First-principles data

| crystal | symmetry | theory | result |
|---|---|---|---|
| Pd4Au5 | I4/mmm | SevenNet-l3i5 (machine-learned potential) | unit cell volume 302.8 Å³; number of atoms in the cell 18; volume per atom 16.82 Å³ |
| GdGaO3 | R3c | MACE-MPA-0+D3(BJ) (machine-learned potential) | unit cell volume (hexagonal axes, 30 atoms) 338.0 Å³ |
| As2NbTe3 | P-3m1 | LDA | unit cell volume (Z = 2) 294.0 Å³; volume per atom 24.50 Å³ |
| AuAg2Sn | P-6m2 | PET-OMat-S (machine-learned potential) | unit cell volume (4 atoms) 79.87 Å³; volume per atom 19.97 Å³ |
| CdCl2-type NiCl2 | R-3m | optB88-vdW | unit cell volume (hexagonal axes) 178.0 Å³; number of atoms in the cell 9; volume per atom 19.78 Å³ |
| Mo2RhAl9 | P312 | AM05 | unit cell volume 178.0 Å³; number of formula units Z 1 |
| ordered Mg0.25Hg0.5Zn0.25Se | I-42m | AM05 | unit cell volume 440.8 Å³; number of atoms in the cell 16; volume per atom 27.55 Å³ |
| Mg2Zn4SeTe5 | P3m1 | HSE06 | unit cell volume (12 atoms) 353.0 Å³; volume per atom 29.42 Å³ |
| ordered KSrAs0.5P0.5 | P-4m2 | r2SCAN | unit cell volume (6 atoms) 209.9 Å³; volume per atom 34.99 Å³ |
| Ba2OBr2 | Cmmm | SevenNet-0 (machine-learned potential) | unit cell volume (10 atoms) 317.8 Å³ |
| CsNaI2 | P-3m1 | PBE | unit cell volume 184.7 Å³; number of formula units Z 1 |
| Y3Ru2Zn9 | Immm | r2SCAN | unit cell volume (Z = 2) 484.7 Å³ |
| rhombohedral perovskite BiAlO3 | - | PBE | unit cell volume (hexagonal axes, Z = 6) 343.5 Å³ |
| BaIBr | Pnma | AM05 | unit cell volume (12 atoms) 442.6 Å³; volume per atom 36.88 Å³ |
| L10 FePt | P4/mmm | HISS | unit cell volume 29.33 Å³; number of atoms in the cell 2 |
| MgSiSbAs | I212121 | PBEsol | unit cell volume (16 atoms) 421.7 Å³ |
| KVO2 | P4/mmm | PBE | unit cell volume 52.47 Å³; number of formula units Z 1; volume per atom 13.12 Å³ |
| yavapaiite-type BaSnP2O8 | - | PBEsol | unit cell volume 338.9 Å³; number of atoms in the cell 24; volume per atom 14.12 Å³ |
| Ca2Ni3Au | R-3m | r2SCAN+rVV10 | unit cell volume (hexagonal axes) 292.6 Å³; number of atoms in the cell 18 |
| Fe4AlSi3 | P4/mmm | r2SCAN | unit cell volume 82.80 Å³; number of formula units Z 1 |
| AlB2N3 | Cmcm | LDA | unit cell volume 215.0 Å³; number of formula units Z 4; volume per atom 8.957 Å³ |
| WCrN | P4/nmm | PBEsol | unit cell volume 62.76 Å³; number of atoms in the cell 6; volume per atom 10.46 Å³ |
| Zn3CdF8 | Pm-3m | PBE | unit cell volume 139.4 Å³; number of formula units Z 1; volume per atom 11.62 Å³ |
| AlB2-type HfB2 | P6/mmm | LDA | unit cell volume 28.65 Å³; number of atoms in the cell 3; volume per atom 9.551 Å³ |
| Cu2Sb | Fm-3m | r2SCAN+D3(BJ)-ATM | unit cell volume (Z = 4) 214.7 Å³ |
| CaSiAs2 | Pna21 | r2SCAN | unit cell volume 388.2 Å³; number of atoms in the cell 16 |
| tetragonal Cu2HgI4 | - | r2SCAN | unit cell volume (Z = 2) 467.3 Å³; volume per atom 33.38 Å³ |
| Li4Cu2Se3 | I4/mmm | r2SCANh | unit cell volume (Z = 2) 305.1 Å³; volume per atom 16.95 Å³ |
| RhAlCu4 | P4/mmm | PET-OMAD-S (machine-learned potential) | unit cell volume (6 atoms) 72.86 Å³ |
| Ru2Si | P63/mmc | r2SCAN | unit cell volume 79.05 Å³; number of formula units Z 2; volume per atom 13.17 Å³ |
| KYTi2O6 | P4/mmm | r2SCAN | unit cell volume (10 atoms) 115.7 Å³ |
| MgAu2Se4 | I41/a | PBEsol | unit cell volume (Z = 4) 606.3 Å³ |